First-principles data

Q: What does PBEsol give for TiIrGe (F-43m)?
A: The elastic stiffness constant C44 is 47.26 GPa, the orientationally averaged unscreened plasma frequency is 3.903 eV, the direction-averaged ρλ is 8.448 10⁻¹⁶ Ω m², the Poisson's ratio from the Hill-averaged bulk and shear moduli is 0.387, the isotropic aggregate V_P is 4.804 km/s and the polycrystalline transverse sound velocity is 2.063 km/s.

Task: estimate the HSE06 result for Ce2LiO2S2 (C2/m, No. 12).
Answer: calculated bandgap energy 0.25 eV

Task: estimate the r2SCAN+rVV10 with HSE06 band edges result for a rhombohedral LiRhO2(0001)/cubic BeSe(110) stack.
Answer: valence band offset of the film with respect to the substrate 2.05 eV and conduction band offset of the film with respect to the substrate 2.09 eV

Q: What does r2SCAN+U give for manganese chromium tungsten oxide (Mn3Cr3W2O16) (P1, No. 1)?
A: The E_VBM − E_VBM(opposite spin) is 1.64 eV and the width of the fully spin-polarized energy window above the CBM is 0.77 eV.

Q: What does r2SCAN+rVV10 give for InGeTe3 (P-31m, No. 162)?
A: The calculated direct band gap is 0.97 eV and the bandgap calculated with spin–orbit coupling (SOC) is 0.49 eV.

Q: What does r2SCAN give for SrAl3 (P63/mmc)?
A: The modulus of the aluminum nuclear quadrupole coupling e²Qq/h is 1.25 MHz and the highest nuclear quadrupole resonance frequency of aluminum is 0.340 MHz.

Q: What does r2SCAN+rVV10 give for FeMnPo2 (Pccm, No. 49)?
A: The maximum magnetic moment on an individual atom is 4.05 μ_B, the magnetisation μ_0M is 0.00 T and the FM stabilisation energy against the most favourable competing order is -229 meV per magnetic atom.

Task: estimate the r2SCAN+rVV10 result for C16H18BrNO4 (P2_1, No. 4).
Answer: modulus of the bromine nuclear quadrupole coupling e²Qq/h 537 MHz and highest nuclear quadrupole resonance frequency of bromine 269 MHz

Q: What does PBEsol give for the Y-Hg-Al compound Y2HgAl (P4/mmm, No. 123)?
A: The lowest zone-center optical phonon frequency (negative if imaginary) is 82.91 cm^-1.

Task: estimate the r2SCAN result for sodium terbium oxide (NaTbO2) (I4_1/amd, No. 141) (at T = 300 K).
Answer: lattice thermal conductivity along the a axis within a single 100 nm grain 3.8 W/m-K, b-axis κ_ph within one 100 nm crystallite 3.8 W/m-K and lattice thermal conductivity along the c axis within a single 100 nm grain 3.6 W/m-K

Task: estimate the r2SCAN+rVV10 result for the Sr-Ni compound Sr2Ni (C2/m, No. 12).
Answer: E_form 0.02 eV/atom

Task: estimate the r2SCAN+rVV10 shifted to the HSE06 gap result for thallium lead bromide (Tl6PbBr8) (R-3, No. 148).
Answer: n_∞ 2.22, electronic contribution to the dielectric constant 4.93, refractive index at 589 nm 2.34, Δn (long-wavelength limit) 0.007, birefringence value (Δn) at λ = 589 nm 0.014 and Abbe coefficient 13